- ScAlCO (space group R3̄m, #166), T = 300 K: r²SCAN median MFP of heat-carrying phonons 64 nm, median heat-carrier speed 5.3 km s⁻¹, median relaxation time of heat-carrying phonons 13 ps
- CaLa₂Te₄ (space group P2/m, #10), T = 300 K: r2SCAN+rVV10 median MFP of heat-carrying phonons 26 nm, median heat-carrier speed 1.4 km s⁻¹, median relaxation time of heat-carrying phonons 19 ps
- BaPr₂CoS₅ (space group I4/mcm, #140), T = 600 K: r²SCAN median MFP of heat-carrying phonons 8.8 nm, median heat-carrier speed 2.4 km s⁻¹, median relaxation time of heat-carrying phonons 3.3 ps
- K₂Al(SO₄)F₃ (space group Pbcn, #60), T = 300 K: r²SCAN median MFP of heat-carrying phonons 3.2 nm, median heat-carrier speed 2.4 km s⁻¹
- CuCrGeS4 (space group Imma), at 300 K: r²SCAN median MFP of heat-carrying phonons 140 nm, median heat-carrier speed 3.2 km s⁻¹, median relaxation time of heat-carrying phonons 33 ps
- Ca₂GaRhO₅ (space group Cmc2₁, #36), T = 600 K: r²SCAN median MFP of heat-carrying phonons 7.4 nm, median heat-carrier speed 3.0 km s⁻¹, median relaxation time of heat-carrying phonons 2.1 ps
- GaCr3VTe8 (space group R3m), at 600 K: r2SCAN+rVV10 median MFP of heat-carrying phonons 13 nm, median heat-carrier speed 1.8 km s⁻¹, median relaxation time of heat-carrying phonons 6.1 ps
- MgPdF6 (space group P-31c), at 600 K: r²SCAN median MFP of heat-carrying phonons 13 nm, median heat-carrier speed 2.5 km s⁻¹, median relaxation time of heat-carrying phonons 5.1 ps
- Y₂NiTiO₆ (space group P2₁/c, #14), T = 600 K: r2SCAN+U median MFP of heat-carrying phonons 20 nm, median heat-carrier speed 3.5 km s⁻¹, median relaxation time of heat-carrying phonons 4.3 ps
- VOCl (space group Pmmn), at 600 K: r2SCAN+U+rVV10 median MFP of heat-carrying phonons 13 nm, median heat-carrier speed 3.4 km s⁻¹, median relaxation time of heat-carrying phonons 4.2 ps
- BaAs₂O₆ (space group P3̄1m, #162), T = 600 K: r²SCAN median MFP of heat-carrying phonons 8.3 nm, median heat-carrier speed 3.3 km s⁻¹, median relaxation time of heat-carrying phonons 3.6 ps
- BaSrAs4 (space group Pm), at 300 K: r2SCAN+rVV10 median MFP of heat-carrying phonons 16 nm, median heat-carrier speed 1.9 km s⁻¹, median relaxation time of heat-carrying phonons 8.0 ps